tetragonal Tl2PtI4 (P4/mmm)
functional: r2SCAN+rVV10
hull distance: 48 meV atom⁻¹
cohesive energy E_c: 2.83 eV atom⁻¹
volumetric mass density: 6.69 g/cm^3
formation energy E_f calculated with spin–orbit coupling (SOC): -0.380 eV atom⁻¹

tetragonal Zr2Fe2RhIrAl2 (P-4m2)
functional: r²SCAN
hull distance: 127 meV atom⁻¹
cohesive energy E_c: 5.69 eV atom⁻¹
volumetric mass density: 9.09 g/cm^3
formation energy E_f calculated with spin–orbit coupling (SOC): -0.626 eV atom⁻¹

monoclinic LiScCl4 (P2/m)
functional: r2SCAN+rVV10
hull distance: 17 meV atom⁻¹
cohesive energy E_c: 4.21 eV atom⁻¹
volumetric mass density: 2.39 g/cm^3

orthorhombic TcOF2 (Pnna)
functional: r²SCAN
hull distance: 76 meV atom⁻¹
cohesive energy E_c: 4.77 eV atom⁻¹
volumetric mass density: 4.47 g/cm^3

monoclinic InRuO4 (P2/c)
functional: r²SCAN
hull distance: 0.0 meV atom⁻¹
cohesive energy E_c: 4.72 eV atom⁻¹
volumetric mass density: 6.65 g/cm^3

Magnéli phase Ti5O9
functional: r2SCAN+U
hull distance: 2 meV atom⁻¹
volumetric mass density: 4.25 g/cm^3
experiment: density 4.31 g/cm³ (triclinic, X-ray density)

Ag2Cr2PS6 (C2/m)
functional: r²SCAN
hull distance: 80 meV atom⁻¹
cohesive energy E_c: 3.63 eV atom⁻¹
volumetric mass density: 4.21 g/cm^3

cubic Sr4HfP4 (P-43n)
functional: r2SCAN+rVV10
hull distance: 0.0 meV atom⁻¹
cohesive energy E_c: 4.52 eV atom⁻¹
volumetric mass density: 4.19 g/cm^3
formation energy E_f calculated with spin–orbit coupling (SOC): -1.334 eV atom⁻¹

monoclinic CaLaCoNbO6 (Pc)
functional: r2SCAN+U
hull distance: 0.0 meV atom⁻¹
volumetric mass density: 5.71 g/cm^3

monoclinic CuP3O9 (Cc)
functional: r²SCAN
hull distance: 20 meV atom⁻¹
cohesive energy E_c: 4.97 eV atom⁻¹
volumetric mass density: 3.26 g/cm^3

orthorhombic samarium chromite (Pnma)
functional: r2SCAN+U
remark: 4f levels left out
hull distance: 0.0 meV atom⁻¹
volumetric mass density: 7.34 g/cm^3
net magnetic moment excluding 4f moments: 0.00 μB per formula unit
experiment: density 7.352 g/cm³ (perovskite, from unit-cell volume)

AgNbO3 (R3c)
functional: r²SCAN
hull distance: 15 meV atom⁻¹
cohesive energy E_c: 5.64 eV atom⁻¹
volumetric mass density: 6.73 g/cm^3
experiment: AgNbO3 (phase not stated): density 6.8 g/cm³ (theoretical (X-ray) density)

trigonal Cs3SrCd2F9 (P-3m1)
functional: r²SCAN
hull distance: 11 meV atom⁻¹
cohesive energy E_c: 3.97 eV atom⁻¹
volumetric mass density: 5.12 g/cm^3

cubic TiTcIrSn (F-43m)
functional: r²SCAN
hull distance: 0.0 meV atom⁻¹
cohesive energy E_c: 5.92 eV atom⁻¹
volumetric mass density: 12.12 g/cm^3
formation energy E_f calculated with spin–orbit coupling (SOC): -0.577 eV atom⁻¹

trigonal KNpVBr6 (P-31c)
functional: r2SCAN+U
hull distance: 42 meV atom⁻¹
volumetric mass density: 4.18 g/cm^3

monoclinic BaWN3 (C2/m)
functional: r²SCAN
hull distance: 46 meV atom⁻¹
cohesive energy E_c: 5.66 eV atom⁻¹
volumetric mass density: 7.14 g/cm^3
formation energy E_f calculated with spin–orbit coupling (SOC): -0.772 eV atom⁻¹

monoclinic C6H8FeN8O2S2 (C2/c)
functional: r2SCAN+rVV10
hull distance: 295 meV atom⁻¹
cohesive energy E_c: 4.56 eV atom⁻¹
volumetric mass density: 1.90 g/cm^3

rhombohedral LiTbS2 (R-3m)
functional: r²SCAN
remark: 4f levels left out
hull distance: 0.0 meV atom⁻¹
volumetric mass density: 4.63 g/cm^3

hexagonal Ta3SeI7 (P63mc)
functional: r2SCAN+rVV10
hull distance: 0.0 meV atom⁻¹
cohesive energy E_c: 4.07 eV atom⁻¹
volumetric mass density: 7.37 g/cm^3
formation energy E_f calculated with spin–orbit coupling (SOC): -0.607 eV atom⁻¹

tetragonal NaMgSb (P4/nmm)
functional: r2SCAN+rVV10
hull distance: 0.0 meV atom⁻¹
cohesive energy E_c: 2.56 eV atom⁻¹
volumetric mass density: 3.46 g/cm^3
formation energy E_f calculated with spin–orbit coupling (SOC): -0.644 eV atom⁻¹

tetragonal MgCoCr4O8 (I-4m2)
functional: r2SCAN+U
hull distance: 1 meV atom⁻¹
volumetric mass density: 4.79 g/cm^3

orthorhombic CaHf4N6 (Cmcm)
functional: r²SCAN
hull distance: 0.0 meV atom⁻¹
cohesive energy E_c: 6.98 eV atom⁻¹
volumetric mass density: 10 g/cm^3
formation energy E_f calculated with spin–orbit coupling (SOC): -1.863 eV atom⁻¹

cubic Rb2NaInH6 (Fm-3m)
functional: r²SCAN
hull distance: 4 meV atom⁻¹
cohesive energy E_c: 2.10 eV atom⁻¹
volumetric mass density: 3.31 g/cm^3

FrMnF4·2H2O (C2/c)
functional: r2SCAN+U
hull distance: 0.0 meV atom⁻¹
volumetric mass density: 4.05 g/cm^3
formation energy E_f calculated with spin–orbit coupling (SOC): -2.023 eV atom⁻¹

trigonal TmInSnBr6 (P312)
functional: r2SCAN+rVV10
remark: 4f levels left out
hull distance: 38 meV atom⁻¹
volumetric mass density: 4.56 g/cm^3
formation energy E_f calculated with spin–orbit coupling (SOC): -1.345 eV atom⁻¹

monoclinic CaH2At2 (C2/m)
functional: r2SCAN+rVV10
hull distance: 19 meV atom⁻¹
volumetric mass density: 4.80 g/cm^3
formation energy E_f calculated with spin–orbit coupling (SOC): -0.841 eV atom⁻¹

Cs2Li2TiO4 (P-1)
functional: r²SCAN
hull distance: 0.0 meV atom⁻¹
cohesive energy E_c: 4.71 eV atom⁻¹
volumetric mass density: 4.24 g/cm^3

hexagonal NaZn4As3 (P63/mmc)
functional: r²SCAN
hull distance: 6 meV atom⁻¹
cohesive energy E_c: 2.30 eV atom⁻¹
volumetric mass density: 5.18 g/cm^3

monoclinic Cm4VO4Se4 (C2/m)
functional: r²SCAN
hull distance: 0.0 meV atom⁻¹
cohesive energy E_c: 5.84 eV atom⁻¹
volumetric mass density: 9.00 g/cm^3
M_tot: 0.00 μB per formula unit
formation energy E_f calculated with spin–orbit coupling (SOC): -2.644 eV atom⁻¹

orthorhombic PuTa3O10 (Fddd)
functional: r2SCAN+U
hull distance: 0.0 meV atom⁻¹
volumetric mass density: 8.25 g/cm^3

maricite-type AgMgVO4
functional: r²SCAN
hull distance: 11 meV atom⁻¹
cohesive energy E_c: 5.17 eV atom⁻¹
volumetric mass density: 4.90 g/cm^3

orthorhombic ZrSnTe4 (Cmc21)
functional: r2SCAN+rVV10
hull distance: 5 meV atom⁻¹
cohesive energy E_c: 3.89 eV atom⁻¹
volumetric mass density: 6.23 g/cm^3
formation energy E_f calculated with spin–orbit coupling (SOC): -0.636 eV atom⁻¹